Simulation summary

1. AcZrNbO6 (P2/m, No. 10): PBE0 total magnetic moment 0.00 μB per formula unit
2. SrCaGe (F-43m, No. 216): r2SCAN net moment 0.00 μB/formula unit
3. Rh2Co3 (I4/mmm, No. 139): MVS net moment 7.37 μB/formula unit
4. CaTlPbBi (Pmmm, No. 47): r2SCAN+rVV10 net magnetic moment 0.00 μB per formula unit
5. U2RhMg8 (P4/mmm, No. 123): r2SCAN (remark: another spin order may be lower) net magnetisation per formula unit 7.14 μB
6. Eu3InO (Pm-3m): r2SCAN+rVV10 (remark: the magnetic order is undecided) magnetic moment 21.36 μB per formula unit
7. Cs4TaV2PN8 (I-42d, No. 122): r2SCAN+rVV10 total moment μ_tot 0.00 μB per formula unit
8. ZnNi4O7 (C2/c, No. 15): r2SCAN total magnetic moment per formula unit 0.00 μB
9. Li3CrO8 (I-42m, No. 121): HSE06 (remark: another spin order may be lower) magnetic moment 1.00 μB per formula unit
10. TbMg (Pm-3m): PBE (remark: 4f moments left out) total magnetic moment 0.00 μB per formula unit
11. Be3Sb2O6 (I-43m, No. 217): r2SCAN net moment 0.00 μB/formula unit
12. Li2Lu3P4 (R-3m, No. 166): r2SCAN+rVV10 net magnetic moment 0.00 μB/formula unit
13. Ta2CuAl3 (P63/mmc, No. 194): r2SCAN net moment 0.00 μB/formula unit
14. MnAu3In (P21/m, No. 11): PBEsol (remark: other calculations of this phase find no net moment) magnetic moment 4.03 μB/formula unit
15. NbNiC (P4/nmm): PBEsol magnetic moment per formula unit 0.00 μB
16. diboron tetrafluoride (B2F4) (P21/c, No. 14): r2SCAN+rVV10 total magnetic moment 0.00 μB/formula unit
17. KB2H7 (I-4, No. 82): PBE magnetic moment per formula unit 0.00 μB
18. Ti2CoAl3 (Cmmm, No. 65): LDA magnetic moment per formula unit 0.00 μB
19. VNiGeSi (Pmn21, No. 31): PBEsol (remark: another spin order may be lower) total magnetic moment per formula unit 0.87 μB
20. half-Heusler TiCoSn: AM05 total spin moment per formula unit 0.00 μB
21. Sc3Ta3O2Se10 (P-1, No. 2): r2SCAN+rVV10 magnetic moment 0.00 μB/formula unit
22. Mg5CdO6 (C2/m): r2SCAN+rVV10 total spin moment 0.00 μB per formula unit
23. NiCo3 (Pm-3m, No. 221): PBEsol total moment μ_tot 5.62 μB per formula unit
24. Ni2SnS3 (P-3m1, No. 164): r2SCAN magnetic moment 0.00 μB/formula unit